| Formula | Space group | Case | Theory | Remark | Result |
|---|---|---|---|---|---|
| orthorhombic Ca2AgBiS4 | Fmm2, #42 | calcium-on-bismuth antisite, in the growth that favours it most | r²SCAN with HSE06 band edges | further charges may be stable | formation energy with Fermi level in mid gap 0.10 eV |
| tetragonal La3Si6N11 | P4bm, #100 | - | r2SCAN | - | formation energy -1.5 eV per atom |
| trigonal NiIn2SnBi | P3m1, #156 | - | HSE06 | - | volume 25 Å³ per atom |
| tetragonal EuMnAlIn2 | P4/mmm, #123 | - | HSE06 | - | net magnetic moment 1.9 μB per atom |
| tetragonal Fe2Co2Ni | I4/mmm, #139 | - | r2SCAN | - | formation energy -0.1 eV per atom |
| triclinic C12H21N2NaS | P-1, #2 | p-type conduction | r²SCAN + spin-orbit coupling | The holes are so heavy that they may hop rather than move in bands, which the calculation assumes | Seebeck coefficient at 600 K (doping 1e+18 per cm³) 715 μV/K; Seebeck coefficient at 600 K (doping 1e+19 per cm³) 516 μV/K; Seebeck coefficient at 600 K (doping 1e+20 per cm³) 316 μV/K; Seebeck coefficient at 600 K (doping 1e+21 per cm³) 109 μV/K |
| orthorhombic LaCu2Al5 | Immm, #71 | - | r2SCAN | - | elastic constant (C11) 178 GPa; elastic constant (C12) 58.2 GPa; elastic constant (C13) 46.3 GPa; elastic constant (C22) 195 GPa; elastic constant (C23) 50.7 GPa; elastic constant (C33) 177 GPa |
| trigonal BAl2N2As | P3m1, #156 | - | HSE12s | - | volume 11 Å³ per atom |
| triclinic Mn4(PO4)3 | P-1, #2 | - | r²SCAN+U | - | net magnetic moment 0.0 μB per atom |
| CaIn2SnBr6 | R3 | - | r²SCAN + spin-orbit coupling | - | valence spin splitting 3 meV; valence spin splitting coefficient α 0.09 eV Å; conduction spin splitting 4 meV; conduction spin splitting coefficient α 0.11 eV Å |
| orthorhombic GaAlB2P4 | Amm2, #38 | - | vdW-DF2 | without LO-TO splitting | highest zone-center phonon frequency 632 cm⁻¹ |
| hexagonal Zr2WB6 | P6/mmm, #191 | - | r2SCAN | - | formation energy -0.7 eV per atom |